First-principles data

## orthorhombic La2Ir2Ni intermetallic [Immm], +1.5% biaxial strain in the (001) plane
DFT (r2SCAN) results
longest distance from Ni to its first shell of neighbours: 2.576 Å
strain normal to the (001) plane: -1.349 %